| Formula | Space group | Functional | Magnetic hardness parameter | Theoretical (BH)_max [kJ/m³] | Spin magnetisation [T] |
|---|---|---|---|---|---|
| Ni6AgAl intermetallic | P4/mmm | r²SCAN+SOC | 1.83 | 25 | 0.36 |